DFT results

| compound | symmetry | theory | result |
|---|---|---|---|
| RhPd14Sn | Amm2 | r2SCAN meta-GGA | states at the Fermi level per eV per atom of its element (Rh 4d) 1.47; states at the Fermi level per eV per atom of its element (Pd 4d) 1.16; states at the Fermi level per eV per atom of its element (Sn 5s) 0.12; states at the Fermi level per eV per atom of its element (Sn 5p) 0.25 |
| MgPtAsO6 | P-31c, #163 | r2SCAN meta-GGA | states at the Fermi level per eV per atom of its element (Pt 5d) 0.87; states at the Fermi level per eV per atom of its element (As 4s) 0.010; states at the Fermi level per eV per atom of its element (As 4p) 0.016; states at the Fermi level per eV per atom of its element (O 2p) 0.38 |
| HoRh2Ge2 | I4/mmm, #139 | r2SCAN meta-GGA | states at the Fermi level per eV per atom of its element (Ho 5d) 0.69; states at the Fermi level per eV per atom of its element (Rh 4d) 0.49; states at the Fermi level per eV per atom of its element (Ge 4s) 0.024; states at the Fermi level per eV per atom of its element (Ge 4p) 0.25 |
| LaIrIn3 | Pnma, #62 | r2SCAN meta-GGA | states at the Fermi level per eV per atom of its element (La 5d) 0.48; states at the Fermi level per eV per atom of its element (La 4f) 0.088; states at the Fermi level per eV per atom of its element (Ir 5d) 0.38; states at the Fermi level per eV per atom of its element (In 5s) 0.029; states at the Fermi level per eV per atom of its element (In 5p) 0.25 |
| La2MoMnSi2C | Cm, #8 | r2SCAN meta-GGA | states at the Fermi level per eV per atom of its element (La 5d) 0.72; states at the Fermi level per eV per atom of its element (La 4f) 0.061; states at the Fermi level per eV per atom of its element (Mo 4d) 0.87; states at the Fermi level per eV per atom of its element (Mn 3d) 0.55; states at the Fermi level per eV per atom of its element (Si 3p) 0.14; states at the Fermi level per eV per atom of its element (C 2p) 0.13 |
| SrMg2Sn2 | P4/nmm, #129 | r2SCAN meta-GGA | states at the Fermi level per eV per atom of its element (Sr 4d) 0.14; states at the Fermi level per eV per atom of its element (Sn 5s) 0.034; states at the Fermi level per eV per atom of its element (Sn 5p) 0.28 |
| Hf5Co2Ir | I4/mcm, #140 | r2SCAN meta-GGA | states at the Fermi level per eV per atom of its element (Hf 5d) 0.74; states at the Fermi level per eV per atom of its element (Co 3d) 0.62; states at the Fermi level per eV per atom of its element (Ir 5d) 0.21 |
| ZrFe3 | P6_3/mmc, #194 | r2SCAN meta-GGA | states at the Fermi level per eV per atom of its element (Zr 4d) 0.46; states at the Fermi level per eV per atom of its element (Fe 3d) 0.36 |
| NbVFe2Sb2 | Pm, #6 | r2SCAN meta-GGA | states at the Fermi level per eV per atom of its element (Nb 4d) 0.007; states at the Fermi level per eV per atom of its element (V 3d) 0.018; states at the Fermi level per eV per atom of its element (Fe 3d) 0.017; states at the Fermi level per eV per atom of its element (Sb 5s) 0.00; states at the Fermi level per eV per atom of its element (Sb 5p) 0.001 |
| Hf2W3Si4 | P2_1/c, #14 | r2SCAN meta-GGA | states at the Fermi level per eV per atom of its element (Hf 5d) 0.54; states at the Fermi level per eV per atom of its element (W 5d) 0.90; states at the Fermi level per eV per atom of its element (Si 3p) 0.11 |
| hcp terbium | - | r2SCAN meta-GGA | states at the Fermi level per eV per atom of its element (Tb 5d) 1.09 |
| MnCoRuSn | F-43m | r2SCAN meta-GGA | states at the Fermi level per eV per atom of its element (Mn 3d) 0.26; states at the Fermi level per eV per atom of its element (Co 3d) 0.27; states at the Fermi level per eV per atom of its element (Ru 4d) 0.43; states at the Fermi level per eV per atom of its element (Sn 5s) 0.019; states at the Fermi level per eV per atom of its element (Sn 5p) 0.15 |
| Ca4Ag5Sn3 | Cm, #8 | r2SCAN meta-GGA | states at the Fermi level per eV per atom of its element (Ca 3d) 0.32; states at the Fermi level per eV per atom of its element (Ag 4d) 0.029; states at the Fermi level per eV per atom of its element (Sn 5s) 0.019; states at the Fermi level per eV per atom of its element (Sn 5p) 0.32 |
| La5RuSn3 | P63/mcm | r2SCAN meta-GGA | states at the Fermi level per eV per atom of its element (La 5d) 0.60; states at the Fermi level per eV per atom of its element (La 4f) 0.092; states at the Fermi level per eV per atom of its element (Ru 4d) 0.64; states at the Fermi level per eV per atom of its element (Sn 5s) 0.009; states at the Fermi level per eV per atom of its element (Sn 5p) 0.69 |
| Mn2Ni9As | P4/mmm, #123 | r2SCAN meta-GGA | states at the Fermi level per eV per atom of its element (Mn 3d) 0.20; states at the Fermi level per eV per atom of its element (Ni 3d) 0.54; states at the Fermi level per eV per atom of its element (As 4s) 0.035; states at the Fermi level per eV per atom of its element (As 4p) 0.33 |
| TiMn2GaC2 | P6_3/mmc, #194 | r2SCAN meta-GGA | states at the Fermi level per eV per atom of its element (Ti 3d) 0.63; states at the Fermi level per eV per atom of its element (Mn 3d) 0.69; states at the Fermi level per eV per atom of its element (Ga 4s) 0.011; states at the Fermi level per eV per atom of its element (Ga 4p) 0.13; states at the Fermi level per eV per atom of its element (C 2p) 0.081 |
| LaPt4Al6 | P-6m2, #187 | r2SCAN meta-GGA | states at the Fermi level per eV per atom of its element (La 5d) 0.59; states at the Fermi level per eV per atom of its element (La 4f) 0.092; states at the Fermi level per eV per atom of its element (Pt 5d) 0.19; states at the Fermi level per eV per atom of its element (Al 3p) 0.32 |
| NiAuO2 | R-3m, #166 | r²SCAN+U | states at the Fermi level per eV per atom of its element (Ni 3d) 0.38; states at the Fermi level per eV per atom of its element (Au 5d) 0.60; states at the Fermi level per eV per atom of its element (O 2p) 0.50 |
| Ba2Pt4ZnAs3 | P-4m2 | r2SCAN meta-GGA | states at the Fermi level per eV per atom of its element (Ba 5d) 0.42; states at the Fermi level per eV per atom of its element (Pt 5d) 0.42; states at the Fermi level per eV per atom of its element (Zn 3d) 0.007; states at the Fermi level per eV per atom of its element (As 4s) 0.050; states at the Fermi level per eV per atom of its element (As 4p) 0.49 |
| Hf5Zn4Al | P4/mmm, #123 | r2SCAN meta-GGA | states at the Fermi level per eV per atom of its element (Hf 5d) 0.59; states at the Fermi level per eV per atom of its element (Zn 3d) 0.010; states at the Fermi level per eV per atom of its element (Al 3p) 0.090 |
| CaAgIn | P-62m | r2SCAN meta-GGA | states at the Fermi level per eV per atom of its element (Ca 3d) 0.53; states at the Fermi level per eV per atom of its element (Ag 4d) 0.044; states at the Fermi level per eV per atom of its element (In 5s) 0.046; states at the Fermi level per eV per atom of its element (In 5p) 0.66 |
| NbMnRuSn | F-43m | r2SCAN meta-GGA | states at the Fermi level per eV per atom of its element (Nb 4d) 0.56; states at the Fermi level per eV per atom of its element (Mn 3d) 0.72; states at the Fermi level per eV per atom of its element (Ru 4d) 0.52; states at the Fermi level per eV per atom of its element (Sn 5s) 0.024; states at the Fermi level per eV per atom of its element (Sn 5p) 0.11 |
| Y2TaRuSi2 | P-4m2, #115 | r2SCAN meta-GGA | states at the Fermi level per eV per atom of its element (Y 4d) 0.53; states at the Fermi level per eV per atom of its element (Ta 5d) 0.74; states at the Fermi level per eV per atom of its element (Ru 4d) 0.78; states at the Fermi level per eV per atom of its element (Si 3p) 0.20 |
| Ti3CuAl3Ge2 | P-62m, #189 | r2SCAN meta-GGA | states at the Fermi level per eV per atom of its element (Ti 3d) 0.88; states at the Fermi level per eV per atom of its element (Cu 3d) 0.026; states at the Fermi level per eV per atom of its element (Al 3p) 0.057; states at the Fermi level per eV per atom of its element (Ge 4s) 0.001; states at the Fermi level per eV per atom of its element (Ge 4p) 0.028 |